First-principles data

CaLu2O4 (Pnma) | an optimally tuned hybrid (PBE-based, with a spin-orbit correction) | calculated excess of the least direct gap over the band gap, by the optimally tuned hybrid: 0.00 eV